DFT results

[v2-sregTM] MgRh₂Al (P4/mmm, tetragonal), Al(Mg)[0] center, 32-atom cell: density of states within about 0.4 eV of the Fermi level = 0.281 states/eV per atom
[r²SCAN+U shifted to the HSE06 gap] CsGdMnO3 (Cmcm): refractive index at 589 nm (along a) = 1.95, refractive index at 589 nm (along b) = 1.87, refractive index at 589 nm (along c) = 1.94
[r²SCAN+rVV10] KGdCdTe₃ (Cmcm, orthorhombic): mean electron mass = 37.00 electron masses
[r2SCAN] YPt₂Ge (Cmcm, orthorhombic): calculated band gap with spin-orbit coupling = 0.00 eV